Computed values

SrPb2Se3 in Immm / hybrid DFT (HSE06) / unit cell volume (12 atoms): 359.2 Å³
Pd₂GeSi in No. 31 / SevenNet-l3i5 (machine-learned potential) / unit cell volume: 127.5 Å³ / number of formula units Z: 2